| Crystal | Symmetry | System | Theory | Surface ionization energy [eV] |
|---|---|---|---|---|
| K₂PdSe₂ | Immm, orthorhombic | (001) facet, outermost layer K, subsurface PdSe₂, from the bulk band edges | HSE06 | 2.8 |
| Tl5Te2Cl | I4/mcm | (001) surface, ending in half a plane of Cl over 2 Tl, from the bulk band edges | r²SCAN+rVV10 | 4.0 |
| Cu2ZnSiTe3S | Cm | (11-1) surface, ending in half a plane of Zn over Te, from the bulk band edges | HSE06 | 4.7 |
| AgAuAl₂O₄ | P6̄m2, hexagonal | (112̄0) facet, 4.3 Å thick film | HSE12s | 5.1 |